{"formula": "I-42d MgGeAs2(110) on F-43m AlAs(110)", "xc": "r2SCAN+rVV10 with dielectric-dependent hybrid r2SCAN band edges", "remark": "not checked against measurements", "band offset VBM(MgGeAs2) − VBM(AlAs) [eV]": 0.29, "band offset CBM(MgGeAs2) − CBM(AlAs) [eV]": -0.26}